{"compound": "ReAl12", "space_group": "Im-3", "system": "(211) surface, ending in half a plane of Al over Al", "method": "r2SCAN meta-GGA", "surface energy per unit area [J m⁻²]": 1.3}